crystal & space group & method & unit cell volume (18 atoms) [Å³] \\
\hline
LuMnFe & P-3m1, no. 164 & DFT (r2SCAN) & 301.3 \\